r2SCAN+U+rVV10 run on NH4FeBr3 (#1) finished: net magnetic moment μ = 0.00 μB/atom
r²SCAN run on HfTi2InC (P4/mmm) finished: net magnetic moment μ = 0.09 μB/atom
SOGGA11 run on Sm2Au2In (#65) finished: net magnetic moment μ = 2.31 μB/atom
LDA run on NiRhF6 (#148), under biaxial strain of +2.4% in the (0001) plane finished: net magnetic moment μ = 0.37 μB/atom
r2SCAN+rVV10 run on suredaite (PbSnS3) finished: net magnetic moment μ = 0.00 μB/atom
r2SCAN0 run on EuBiW2O9 (#62) finished: net magnetic moment μ = 0.46 μB/atom
r²SCAN run on Eu3In2P4 (#58) finished: net magnetic moment μ = 2.33 μB/atom
HSE06+D3 run on SiTe (#62) finished: net magnetic moment μ = 0.00 μB/atom
r²SCAN run on MnFeO2F2 (Pmc21) finished: net magnetic moment μ = 0.17 μB/atom
r²SCAN run on Hf2BN (#160) finished: net magnetic moment μ = 0.00 μB/atom
r²SCAN run on NaMn(CN)3 (#148) finished: net magnetic moment μ = 0.00 μB/atom
r²SCAN run on Ti2TaN2 (#64) finished: net magnetic moment μ = 0.00 μB/atom
r2SCAN+rVV10 run on CdIn4P4Se (#160) finished: net magnetic moment μ = 0.00 μB/atom
r2SCAN+U run on Cu3ZnFe4O12 (#204) finished: net magnetic moment μ = 0.00 μB/atom
rVV10 run on MnVSe3 (#11) finished: net magnetic moment μ = 0.00 μB/atom
r2SCAN+rVV10 run on Ta2NiS4 (#164) finished: net magnetic moment μ = 0.00 μB/atom
GGA-PBEsol run on FePb2 (#69) finished: net magnetic moment μ = 0.00 μB/atom
r²SCAN run on RuO2 (#60) finished: net magnetic moment μ = 0.00 μB/atom
r²SCAN run on Ba4TiRu3O12 (#166) finished: net magnetic moment μ = 0.20 μB/atom
r2SCAN+U run on Ag2PuO4 (#65) finished: net magnetic moment μ = 0.29 μB/atom
HSE run on CaMnBr4Cl2 (#5) finished: net magnetic moment μ = 0.38 μB/atom
r²SCAN run on V2Fe3Pt3 (Pmmm) finished: net magnetic moment μ = 0.47 μB/atom
HSEsol run on Mg5Cd24SnSe30 (#5) finished: net magnetic moment μ = 0.00 μB/atom
r²SCAN run on LiBO2 (#33) finished: net magnetic moment μ = 0.00 μB/atom